compound; symmetry; case; functional; remark; result
trigonal Ga2P2SnO8; P-3; at the lattice parameters of In2P2SnO8; r2SCAN+rVV10; -; "average nearest-neighbor distance ⟨dNN⟩ 1.763 Å; average distance from the Ga site to its 10 nearest neighbors 2.970 Å"
cubic Ta2WRu intermetallic; Fm-3m; -; rMS-RPBEl; -; Fermi-surface average of vF 4.474 10⁵ m/s
CaCN2(01-12) on a TiO2(110) [P4_2/mnm] substrate; -; -; r2SCAN+rVV10 with HSE06 band edges; -; "valence-band offset (film minus the substrate) 1.77 eV; conduction-band offset (film minus the substrate) 3.25 eV"
orthorhombic FeAlO3; -; -; r2SCAN+U and HSE06; -; "elastic constant C44 92.7 GPa; elastic constant C55 75.3 GPa; elastic constant C66 110 GPa"
hexagonal tantalum vanadium silicide (Ta2V3Si); P6_3/mmc; -; r2SCAN meta-GGA; -; "shear modulus 77 GPa; Young's modulus of elasticity 205 GPa"
monazite-type terbium orthophosphate; -; -; HSE06 hybrid DFT; 4f levels left out; calculated direct band gap 7.80 eV
HgIn2Se4; I-4; -; r2SCAN+rVV10; without LO-TO splitting; highest-frequency Γ mode without LO–TO splitting 220 cm⁻¹
monoclinic lanthanum copper tin sulfide (LaCuSnS3); P2_1/m; -; DFT (PBEsol); -; "min. optical phonon freq. at Γ (imag. as negative) 44.10 cm⁻¹; mean electronic dielectric constant ε∞ 9.448; directionally averaged long-wavelength refractive index 3.074"
cubic yttrium gallium nitride (Y3GaN); Pm-3m; -0.8% [001] uniaxial strain; DFT-LDA; -; cell volume per atom 20 Å^3/atom
perovskite YRuO3; -; (001) surface, terminated by 2 O, with O beneath; r2SCAN meta-GGA; -; surface energy per unit area 1.7 J m⁻²
α-tin(II) selenide; Pnma; Sb at the Sn position (Sb_Sn), in the growth limit that most favours this defect; r2SCAN+rVV10 with HSE06 band edges; further charges may be stable; defect formation energy at mid-gap 0.27 eV
amorphous Si77H12N11 at 2.346 g/cm³; -; -; r2SCAN+rVV10; "a learned potential made the glass; this method failed its lab check; its conductivities tend to be low"; κAF at 600 K 0.755 W/(m K)